Crystal & Symmetry & System & Method & Relative coherence contribution to the lattice thermal conductivity at 300 K (BTE, machine-learned potential) [%] & Relative weight of the four-phonon channel in the scattering of phonons that carry heat, from MLIP-based Boltzmann transport at 300 K [%] & Phonon mean-free-path at a normalised accumulated thermal conductivity of 0.5 at 300 K (Peierls–Boltzmann equation, ML interatomic potential) [nm] & κph(300 K) along a from Boltzmann transport with a machine-learned force field [W m⁻¹ K⁻¹] & κph,b (300 K, MLIP + BTE) [W m⁻¹ K⁻¹] & Lattice thermal conductivity along [001] at 300 K obtained by solving the BTE with MLIP force constants [W m⁻¹ K⁻¹] \\
\hline
CaNiCo2O6 & Cm & temperature: 300 & Boltzmann equation in PET-MAD, on a structure that the potential relaxed and DFT didn't & 1.00 & 5.0 & 46.7 & 40.32 & 42.36 & 12.14 \\
Ba4H15KLi2Ru2 & P-3m1 & temperature: 300 & Boltzmann equation in PET-MAD, on a structure that the potential relaxed and DFT didn't & 4.46 & 4.5 & 29.9 & 4.97 & 4.97 & 3.20 \\
GeOsS & P2_1/c & temperature: 300, grain: 20 & Boltzmann equation in PET-MAD, on a structure that the potential relaxed and DFT didn't & 0.58 & 2.5 & 102.0 & 17.71 & 23.98 & 17.84 \\
Pd3SnO8 & P21/c & temperature: 300 & Boltzmann equation in PET-MAD, on a structure that the potential relaxed and DFT didn't & 2.59 & 4.3 & 66.8 & 16.23 & 17.23 & 17.69 \\